{"compound": "TaSe2", "space_group": "#166", "system": "gap: HSE06, wavelength: 248, period: 100, width: 30, height: 150", "method": "r2SCAN, with independent particles", "film's refractive index n at 248 nm": 3.16, "film's extinction coefficient k at 248 nm": 1.49}
{"compound": "LiZr3TaN6", "space_group": "#5", "system": "gap: G0W0, wavelength: 248, period: 100, width: 30, height: 150", "method": "r2SCAN with the gap of G₀W₀@r2SCAN, with independent particles", "film's refractive index n at 248 nm": 2.75, "film's extinction coefficient k at 248 nm": 1.67}
{"compound": "Ir2Si", "space_group": "#62", "system": "gap: HSE06, wavelength: 248, period: 100, width: 30, height: 150", "method": "PBEsol, with independent particles", "film's refractive index n at 248 nm": 2.47, "film's extinction coefficient k at 248 nm": 2.31}
{"compound": "Zr4AsN4Br2", "space_group": "R-3m", "system": "gap: HSE06, wavelength: 248, period: 100, width: 30, height: 150", "method": "r2SCAN+rVV10, with independent particles", "film's refractive index n at 248 nm": 2.66, "film's extinction coefficient k at 248 nm": 1.74}